crystal, symmetry, system, theory, remark, result
Ba3Y2S6, "I4/mmm, #139", -, PBEsol, -, lowest optical phonon at the zone centre (negative if imaginary) -26.85 cm⁻¹; mean electronic relative permittivity 5.485; long-wavelength refractive index (mean over directions) 2.342
YTi0.75Mn0.25O3, "Pnma, #62", substitutionally disordered alloy, HSE06, -, calculated band gap 1.67 eV
Fe6Ge5, "C2/m, #12", "(110) face, terminated by 2 Ge over Fe and, on the other side, terminated by FeGe over Ge", r2SCAN, -, mean surface energy 1.42 J/m²; mean tensile surface stress averaged over directions 2.1 N/m
O1-NiO2, -, "palladium on the nickel site (Pd_{Ni}), site fraction 1/18", r2SCAN+D3(BJ), doubtful, substitution energy 1.70 eV
YPdAl2, "Cmcm, #63", -, r2SCAN, -, field gradient Vzz (Y) -6.29 ×10²¹ V/m²; field gradient's asymmetry (Y) 0.91; field gradient Vzz (Pd) 4.30 ×10²¹ V/m²; field gradient's asymmetry (Pd) 0.10; quadrupole coupling size (Pd) 68.6 MHz; highest NQR line (Pd) 20.5 MHz
LaGa2Al6, P4/mmm, -, r2SCAN, -, absorption of a small sphere in water (400 to 700 nm) 7.1 μm²/μm³; absorption of a small sphere in water (700 to 1350 nm) 2.4 μm²/μm³
K6Cd2O5, "Cm, #8", -, r2SCAN, -, formation energy -1.22 eV/atom
ecandrewsite (ZnTiO3), -, -, harmonic phonons in HSE06 (as a correction to r2SCAN's), -, mean phonon frequency by HSE06 364 cm⁻¹; zero-point energy by HSE06 67.7 meV per atom; lowest phonon among the waves that double the cell (negative if imaginary) by HSE06 83 cm⁻¹; top of the phonon spectrum by HSE06 781 cm⁻¹; root-mean-square displacement of Ti along one axis at 0 K by HSE06 0.0387 Å; mean force constant of Ti by HSE06 384 N/m
CaMnAs2, "P4/nmm, #129", -, r2SCAN, -, density 4.83 g/cm³
Ba4CuN3, "C2/m, #12", -, r2SCAN, -, volume 27.6 Å³/atom
Mo2CoAg, "Pmm2, #25", -, SevenNet-l3i5 (machine-learned potential), -, formation energy 0.42 eV/atom
FrYO2, "P6_3/mmc, #194", -, r2SCAN+D3(BJ)-ATM, -, static dielectric constant 17.8
NbMoB, Cmcm, (111) surface, r2SCAN, -, work function 4.49 eV
Y2SnSe4, "R-3m, #166", -, r2SCAN+rVV10, -, volume 28.2 Å³/atom
Zn4B6O12S, I-43m, -, r2SCAN, -, largest shear thickness coupling k2 0.1 %; largest clamped film e31f 0.07 C/m²; largest harvesting figure 0.1 GPa
CuSbAs2, "I-42d, #122", -, PBEsol, -, lowest optical phonon at the zone centre (negative if imaginary) 57.73 cm⁻¹
CaAuSi, "Pnma, #62", -, r2SCAN, -, reflectance (450 nm) 49 %; reflectance (550 nm) 41 %; reflectance (633 nm) 39 %; reflectance (650 nm) 40 %
YBiO4, "P2/c, #13", bismuth on the yttrium site (Bi_{Y}), r2SCAN with HSE06 band edges, -, unpaired electrons (charge +2) 0.00; unpaired electrons (charge +1) 1; unpaired electrons (charge 0) 0.00
MgPt2Au8, "C2/m, #12", -, r2SCAN, -, states at the Fermi level per eV per atom of its element (Pt 5d) 0.55; states at the Fermi level per eV per atom of its element (Au 5d) 0.097
zinc-blende GaP, F-43m, S on P's site next to a vacancy of P, r2SCAN, the host may rearrange around S_P–v_P(0); S_P–v_P can rearrange into a lower defect, metastable transition level above valence band (+1/0) 0.44 eV
KLi2Pb2Cl8, "P-1, #2", -, r2SCAN, -, calculated band gap 0.00 eV
IF3, "Pnma, #62", -, r2SCAN+rVV10 shifted to the HSE06 gap, -, refractive index at long wavelengths 1.77; electronic permittivity 3.12; refractive index at 589 nm 1.81; birefringence at long wavelengths 0.311; birefringence at 589 nm 0.328; Abbe number 25
LuAlH4F2, "I4/mmm, #139", -, HSE06, -, formation energy -1.43 eV/atom
Nb4ZnSi, "P4/mcc, #124", (332) face, r2SCAN, -, work function 4.19 eV
ordered Ga0.5Al0.5PO4, "C2, #5", absolute temperature 300 K, r2SCAN, -, median speed (heat carriers) 2.9 km/s
Sc4C2BiP, P-6m2, -, r2SCAN, -, absorption of a small sphere in water (400 to 700 nm) 17 μm²/μm³; absorption of a small sphere in water (700 to 1350 nm) 8.0 μm²/μm³
PbLa4Si3O13, "P6_3, #173", -, r2SCAN, -, bulk modulus 124 GPa
Sc2ZrIn, P4/mmm, +1% biaxial strain in the (001) plane, PBEsol, -, lowest optical phonon at the zone centre (negative if imaginary) 107.7 cm⁻¹
Ca3SbBO3, "P6_3/mmc, #194", nitrogen on the oxygen site (N_{O}), r2SCAN with HSE06 band edges, further charges may be stable, zero phonon line (electron capture at charge 0) 2.31 eV; relaxation energy (electron capture at charge 0) 0.74 eV; mean phonon energy (electron capture at charge 0) 69 meV; lower bound on the Huang Rhys factor (electron capture at charge 0) 10.8; classical barrier to nonradiative capture (electron capture at charge 0) 0.82 eV; emission peak if radiative (electron capture at charge 0) 1.56 eV
ordered MnAs0.5P0.5, "Pmma, #51", -, HSE06, -, calculated band gap 0.00 eV
CrRhSnO6, P42nm, -, r2SCAN, -, states at Fermi level with spin-orbit coupling 0.08 per eV per atom
ZnSnPSb, "Cc, #9", "(010) face, 12.7 Å thin film", HSE06, -, surface ionization energy 5.15 eV